Computed values

| Crystal | Functional | Binding energy [meV/Å²] | Spacing [Å] | Interface dipole [eV] |
|---|---|---|---|---|
| HfSeS/MoSSe van der Waals heterostructure | r2SCAN+rVV10 | 15.56 | 3.47 | 0.035 |
| InOBr/GaS van der Waals heterostructure | r2SCAN+rVV10 | 10.7 | 3.44 | 0.0110 |
| MoTe2/MgAl2S4 van der Waals heterostructure | r2SCAN+rVV10 | 14.1 | 3.73 | 0.102 |
| PtTeSe/WSi2N4 van der Waals heterostructure | r2SCAN+rVV10 | 17.14 | 3.358 | 0.218 |